[DFT-r2SCAN] MoPt2S6 (C2/m, monoclinic) (remark: doubtful: it includes the strain energy of another functional's geometry): ΔEf = -0.5 eV/atom
[DFT-r2SCAN] NaAg2InF6 (P21/c, monoclinic): ΔEf = -2.2 eV/atom
[DFT-r2SCAN] HfNb2Zn6 (R-3m, rhombohedral): ΔEf = -0.2 eV/atom
[DFT-HSE06] Ca3V12SbO32 (Cm, monoclinic): ΔEf = -2.5 eV/atom
[r²SCAN+U] SrMnNpO5 (P-1, triclinic): ΔEf = -2.9 eV/atom
[DFT-HSE06] TaFeN4 (P21212): ΔEf = 0.2 eV/atom
[DFT-r2SCAN] Pr3RuO7 (Amm2, orthorhombic): ΔEf = -2.9 eV/atom
[PET-OMAD-S (machine-learned potential)] Ga2AlB2P5 (R3m, rhombohedral): ΔEf = -0.2 eV/atom